First-principles data

According to HSE06, copper(II) metavanadate (space group P$\bar{1}$, triclinic) has a maximum distance from V to its first-shell neighbors of 1.974 angstrom.